Calculations on ZrGe2S5Te in Cm, monoclinic with DFT (LDA) yield a cell volume of 386.3 Å³ and a number of atoms in the cell of 18.
With DFT-HSE06, we obtain for Ag3Na3Sb2 in R-3m, rhombohedral a volume of the conventional unit cell (hexagonal axes, Z = 3) of 636.0 Å³.
With HSE06+D3, we obtain for ordered Cd0.2Zn0.8Se in I-4m2, tetragonal a unit cell volume (20 atoms) of 464.8 Å³ and a volume per atom of 23.24 Å³.
Calculations on BiSrK in P4/nmm, tetragonal with DFT-r2SCAN yield a volume of the conventional unit cell of 276.7 Å³ and a number of formula units Z of 2.
With DFT-PBEsol, we obtain for Y2Hf3NbRh6 in I4mm a conventional cell volume (Z = 2) of 425.7 Å³ and a volume per atom of 17.74 Å³.
Calculations on KAlBi in Amm2 with DFT-r2SCAN yield a volume of the conventional unit cell (24 atoms) of 857.3 Å³.
With r2SCAN+rVV10, we obtain for Hf2N2Po in P-3m1 a conventional cell volume (5 atoms) of 84.15 Å³ and a volume per atom of 16.83 Å³.
Calculations on Sn3Ge3N8 in R-3m with DFT-PBEsol yield a cell volume (hexagonal axes, 42 atoms) of 485.7 Å³.
With PET-OMat-S (machine-learned potential), we obtain for SnSiGe2 in P31m a cell volume V of 311.4 Å³ and a number of formula units Z of 3.
Calculations on W2P3 in C2/m, monoclinic with DFT-r2SCAN yield a volume of the conventional unit cell of 311.1 Å³ and a number of atoms in the cell of 20.
Calculations on NiCoLa2S6 in R-3, rhombohedral with DFT-PBE yield a unit cell volume (hexagonal axes) of 563.0 Å³ and a number of atoms in the cell of 30.
Calculations on ScYNa2Te4 in P2/m, monoclinic with DFT-PBEsol yield a volume of the conventional unit cell of 235.2 Å³ and a number of atoms in the cell of 8.
Calculations on AgAu3 in Cmmm, orthorhombic with DFT-r2SCAN yield a cell volume V (Z = 2) of 139.6 Å³ and a volume per atom of 17.45 Å³.
Calculations on Ag2Li2SeTe in P-6m2, hexagonal with N12 yield a unit cell volume of 123.2 Å³ and a number of formula units Z of 1.
Calculations on purple plague (Al2Au) in Fm-3m with DFT-PBE yield a unit-cell volume of 223.4 Å³ and a number of atoms in the cell of 12.
With EAM (force field), we obtain for CuPtCo in P3m1, trigonal a cell volume V (3 atoms) of 37.28 Å³.